According to r2SCAN+rVV10, NiTaTe2 (Pmna, #53) has a theoretical monolayer band gap of 0.00 eV. According to r2SCAN, MgPb3Se2Te2 (Cmm2, #35) has a photon energy at which the absorption coefficient reaches 10 μm⁻¹ of 1.807 eV, a reflectance R at λ = 589 nm of 48.66 %, a refractive index at 589 nm of 5.283, a k (589 nm) of 1.297 and a k (193 nm) of 1.604. At the r2SCAN level, CsK2O8P2Sc (P-3m1, #164) shows an enthalpy of formation of -2.8 eV atom⁻¹. At the AM05 level, Hg3Se2SnTe2 (P4/mmm, #123) shows a near-Fermi-level density of states (DOS, window half-width ≈ 0.2 eV) of 0.369 states/eV per atom. According to r2SCAN+rVV10 shifted to the HSE06 gap, Sr2NAt (R-3m) has a theoretical absorption onset relative to the band gap of 0.16 eV, a direct absorption onset at α = 10 μm⁻¹ of 3.22 eV, a coefficient of direct absorption for 589 nm light of 0.00 per μm and an ideal solar cell efficiency for a 0.5 μm thick absorber with direct absorption only of 9.8 %. According to r2SCAN+U, LaO24W8 (I4/mmm, #139) has a 2p orbital population per O atom (occupied states) of 4.8 and an O 2p-band center vs. EF (occupied states) of -4.97 eV. At the r2SCAN level, AlB2Ir5Ti2 (P4/mbm, #127) shows an orbital-resolved DOS at EF for Ti 3d (eV⁻¹ per Ti atom) of 0.73, an orbital-resolved DOS at EF for Ir 5d (eV⁻¹ per Ir atom) of 0.42, an orbital-resolved DOS at EF for Al 3p (eV⁻¹ per Al atom) of 0.090 and an orbital-resolved DOS at EF for B 2p (eV⁻¹ per B atom) of 0.069. At the HSE06 level, CoO6Sr2Zr (Fm-3m, #225) shows a theoretical band gap of 2.4 eV. According to PBEsol, rock-salt BaTe (+3% biaxial strain parallel to (110)) has a lowest optical phonon frequency at Γ (imaginary shown as negative) of 73.98 cm-1, a lattice thermal conductivity at 300 K, averaged over x, y and z of 5.444 W m-1 K-1 and an average κL at 300 K (isotopically pure) of 5.566 W m-1 K-1. At the r2SCAN+rVV10 level, AgB2CuO4 (C2, #5) shows a conduction-band effective mass of 0.85 m0. According to r2SCAN, InAs3 (R-3m) has a volume per atom of 23 Å3/atom. According to r2SCAN+SOC, electrons in the conduction band of Bi12O20Sn (I23, #197) has a Seebeck coefficient at 600 K and a carrier concentration of 1e+18 cm⁻³ of -632 uV/K, a Seebeck coefficient at 600 K and a carrier concentration of 1e+19 cm⁻³ of -434 uV/K, a Seebeck coefficient at 600 K and a carrier concentration of 1e+20 cm⁻³ of -241 uV/K and a Seebeck coefficient at 600 K and a carrier concentration of 1e+21 cm⁻³ of -78 uV/K.